Calculated properties

Compound, Symmetry, Theory, Result
orthorhombic Mo7Ta, #71, r2SCAN meta-GGA, elastic tensor component C44 158 GPa; elastic tensor component C55 97.8 GPa; elastic tensor component C66 102 GPa
triclinic AgPdO5P, #2, r2SCAN meta-GGA, elastic tensor component C11 211 GPa; elastic tensor component C12 101 GPa; elastic tensor component C13 78.7 GPa; elastic tensor component C22 125 GPa; elastic tensor component C23 71.3 GPa; elastic tensor component C33 157 GPa
tetragonal Sn3PtCa, #107, r2SCAN meta-GGA, elastic tensor component C11 85.3 GPa; elastic tensor component C12 55.9 GPa; elastic tensor component C13 69.3 GPa; elastic tensor component C33 91.1 GPa; elastic tensor component C44 8.1 GPa; elastic tensor component C66 19.0 GPa
Sc2PdAu, Fm-3m, r2SCAN meta-GGA, elastic tensor component C11 159 GPa; elastic tensor component C12 100 GPa; elastic tensor component C44 41.8 GPa
tetragonal InLaO, #129, r2SCAN meta-GGA, elastic tensor component C11 94.1 GPa; elastic tensor component C12 36.2 GPa; elastic tensor component C13 41.0 GPa; elastic tensor component C33 91.5 GPa; elastic tensor component C44 4.5 GPa; elastic tensor component C66 39.4 GPa
CaNi2TeO6, R3, r2SCAN+U, elastic tensor component C11 257 GPa; elastic tensor component C12 125 GPa; elastic tensor component C13 96.8 GPa; elastic tensor component C33 236 GPa; elastic tensor component C44 74.5 GPa; elastic tensor component C14 -2.3 GPa
triclinic SnAu2BaSeS3, #1, r2SCAN+rVV10, elastic tensor component C45 -3.2 GPa; elastic tensor component C46 -0.8 GPa; elastic tensor component C56 -0.1 GPa
monoclinic C10H10N2O4, #14, r2SCAN+rVV10, elastic tensor component C44 5.6 GPa; elastic tensor component C55 4.9 GPa; elastic tensor component C66 1.7 GPa; elastic tensor component C15 -5.7 GPa; elastic tensor component C25 -0.7 GPa; elastic tensor component C35 -1.5 GPa